{"compound": "Sr3Au4Cu2", "space_group": "C2/m, no. 12", "method": "r2SCAN+D3(BJ)-ATM+SOC", "cell volume V (Z = 2) [Å³]": 429.2}
{"compound": "CsRb4AgAu4", "space_group": "P4/mmm, no. 123", "method": "r²SCAN", "unit cell volume (Z = 1) [Å³]": 359.3}
{"compound": "Nb4Tl2C3", "space_group": "P-3m1, no. 164", "method": "r2SCAN+rVV10", "unit cell volume (9 atoms) [Å³]": 134.0}
{"compound": "NbRu2Al", "space_group": "P4/mmm, no. 123", "method": "GGA-PBEsol", "unit-cell volume [Å³]": 57.34, "number of formula units Z": 1}
{"compound": "Ba2YTaF12", "space_group": "C222, no. 21", "method": "GGA-PBEsol", "unit cell volume [Å³]": 490.1, "number of atoms in the cell": 32}
{"compound": "LaAuSn", "space_group": "P6_3mc, no. 186", "method": "SevenNet-l3i5 (machine-learned potential)", "conventional cell volume (6 atoms) [Å³]": 159.9, "volume per atom [Å³]": 26.65}
{"compound": "PtAuAg2", "space_group": "P-6m2, no. 187", "method": "EAM (force field)", "cell volume V (Z = 1) [Å³]": 64.41}
{"compound": "CsK3H4", "space_group": "I4/mmm", "method": "r²SCAN", "unit-cell volume (16 atoms) [Å³]": 408.3}
{"compound": "In3Al2As4Sb", "space_group": "Imm2, no. 44", "method": "r2SCAN+D3(BJ)", "unit cell volume [Å³]": 539.1, "number of formula units Z": 2, "volume per atom [Å³]": 26.95}
{"compound": "K2SiAs2", "space_group": "Ibam, no. 72", "method": "r2SCAN+rVV10", "unit cell volume (20 atoms) [Å³]": 579.4, "volume per atom [Å³]": 28.97}
{"compound": "WMo2S5Se", "space_group": "P3m1, no. 156", "method": "rVV10", "conventional cell volume [Å³]": 170.4, "number of formula units Z": 1}
{"compound": "TaSTe", "space_group": "P-6m2, no. 187", "method": "PBE+D3(BJ)", "volume of the unit cell (Z = 2) [Å³]": 129.0, "volume per atom [Å³]": 21.49}
{"compound": "Fe2Si", "space_group": "P-3m1", "method": "GGA-PBEsol", "cell volume V (Z = 2) [Å³]": 62.37}
{"compound": "Mg9Si5", "space_group": "R-3c, no. 167", "method": "r²SCAN", "unit cell volume (hexagonal axes, 84 atoms) [Å³]": 1628, "volume per atom [Å³]": 19.38}
{"compound": "MoB2O6", "space_group": "C2", "method": "HSE", "unit-cell volume [Å³]": 1498, "number of atoms in the cell": 90}
{"compound": "Ni", "space_group": "Fm-3m, no. 225", "method": "GGA-PBE", "cell volume V (4 atoms) [Å³]": 43.53}